1. wurtzite AlN (space group P63mc), Li on Al's site next to Y on Al's site: HSE06 (remark: the host may rearrange around Li_Al–Y_Al(+1)) metastable E(+/0) - E_VBM 1.13 eV, metastable E_CBM - E(+/0) 4.47 eV
2. cubic Y2O3, substitutional Ge impurity at the Y site complexed with a missing Y atom (Ge_{Y}–V_{Y}): r2SCAN (remark: the host may rearrange around Ge_Y–v_Y(0)) metastable E(0/-) - E_VBM 1.04 eV
3. GaN, substitutional B impurity at the Ga site complexed with a substitutional F impurity at the N site (B_{Ga}–F_{N}): HSE06 metastable E(+/0) - E_VBM 2.08 eV, metastable E_CBM - E(+/0) 1.11 eV
4. α-quartz SiO2, substitutional Hf impurity at the Si site complexed with a K interstitial defect (Hf_{Si}–K_{i}): HSE06 (remark: the host may rearrange around Hf_Si–K_i(0)) metastable E(+/0) - E_VBM 6.78 eV, metastable E_CBM - E(+/0) 1.00 eV
5. α-Al2O3 (space group R-3c, No. 167), substitutional Si impurity at the Al site complexed with a missing O atom (Si_{Al}–V_{O}): r2SCAN (remark: Si_Al–v_O can rearrange into a lower defect) metastable E(+/0) - E_VBM 5.68 eV, metastable E(0/-) - E_VBM 5.38 eV
6. HfO2 (space group Pca21, No. 29), substitutional Si impurity at the Hf site complexed with a substitutional Sr impurity at the Hf site (Si_{Hf}–Sr_{Hf}): HSE06 (remark: some electrons of Si_Hf–Sr_Hf(-4) may be the host's own) metastable E(3-/4-) - E_VBM 5.28 eV, metastable E_CBM - E(3-/4-) 0.81 eV
7. c-In2O3, substitutional C impurity at the O site complexed with a substitutional Mo impurity at the In site (C_{O}–Mo_{In}): HSE06 (remark: the host may rearrange around C_O–Mo_In(+8); C_O–Mo_In(+8) may not be converged; a level of C_O–Mo_In may be missing) metastable E(8+/7+) - E_VBM 0.63 eV, metastable E_CBM - E(8+/7+) 1.97 eV
8. anatase (TiO2), substitutional N impurity at the O site complexed with a substitutional N impurity at the O site (N_{O}–N_{O}): r2SCAN (remark: a level of N_O–N_O may be missing) metastable E(5+/4+) - E_VBM -0.25 eV, metastable E(4+/3+) - E_VBM 2.01 eV, metastable E(3+/2+) - E_VBM 1.57 eV, metastable E(2+/+) - E_VBM 2.56 eV, metastable E(+/0) - E_VBM 2.40 eV, metastable E(0/-) - E_VBM 2.52 eV
9. ZnO, substitutional S impurity at the O site complexed with a missing Zn atom (S_{O}–V_{Zn}): HSE06 (remark: S_O–v_Zn can rearrange into a lower defect) metastable E(2+/+) - E_VBM 0.32 eV, metastable E_CBM - E(2+/+) 2.21 eV, metastable E(0/-) - E_VBM 1.88 eV, metastable E_CBM - E(0/-) 0.65 eV, metastable E(-/2-) - E_VBM 1.48 eV, metastable E_CBM - E(-/2-) 1.05 eV
10. cubic Sc2O3 (space group Ia-3, No. 206), substitutional Al impurity at the Sc site complexed with a H interstitial defect (Al_{Sc}–H_{i}): r2SCAN (remark: Al_Sc–H_i(-1) is lower with its parts further apart) metastable E(0/-) - E_VBM 1.74 eV
11. InGaZnO4 (space group P2/m), N on O's site next to Sn on In's site, an ordered alloy: r2SCAN (remark: N_O–Sn_In(+5) may not be converged) metastable E(5+/4+) - E_VBM 0.24 eV
12. Si, substitutional Au impurity complexed with a Si interstitial (Au_{Si}–Si_{i}): r2SCAN (remark: Au_Si–Si_i(+1) has rearranged away from the named sites; Au_Si–Si_i(0) has rearranged away from the named sites) metastable E(+/0) - E_VBM 0.66 eV
13. m-ZrO2, substitutional Ga impurity at the Zr site complexed with a substitutional N impurity at the O site (Ga_{Zr}–N_{O}): r2SCAN metastable E(2+/+) - E_VBM 1.85 eV, metastable E(+/0) - E_VBM 1.42 eV, metastable E(0/-) - E_VBM 1.68 eV, metastable E(-/2-) - E_VBM 1.43 eV
14. rutile SnO2 (space group P42/mnm, No. 136), substitutional Sb impurity at the Sn site complexed with a missing Sn atom (Sb_{Sn}–V_{Sn}): r2SCAN (remark: the host may rearrange around Sb_Sn–v_Sn(0); Sb_Sn–v_Sn can rearrange into a lower defect) metastable E(0/-) - E_VBM 1.03 eV
15. rutile GeO2 (space group P42/mnm), Sb on Ge's site next to a vacancy of Ge: r2SCAN (remark: the host may rearrange around Sb_Ge–v_Ge(+3); a lower state of Sb_Ge–v_Ge(+3) may be missing) metastable E(3+/2+) - E_VBM 0.15 eV
16. monoclinic Ga2O3, substitutional N impurity at the O site complexed with a H interstitial defect (N_{O}–H_{i}): r2SCAN metastable E(4+/3+) - E_VBM -0.44 eV, metastable E(2+/+) - E_VBM 0.29 eV, metastable E(+/0) - E_VBM 0.20 eV